Q: What does r²SCAN give for BaPdPtGa (R3m, rhombohedral)?
A: The calculated electronic band gap Eg with SOC included is 0.00 eV.

Task: estimate the r²SCAN result for FrNa₂P (Pmmn, orthorhombic).
Answer: calculated VBM–CBM gap 0.44 eV